Simulation summary

Within r²SCAN, Tb2Fe12P7 (Pm, no. 6) is found to have an energy above hull (E_hull) of 35 meV/atom, an electronic DOS g(EF) of 0.47 per eV per atom, a bare electronic specific heat coefficient γ of 23.1 mJ/(mol K²), a mass density of 7.41 g cm⁻³ and a net magnetic moment excluding 4f moments of 4.16 μB per formula unit.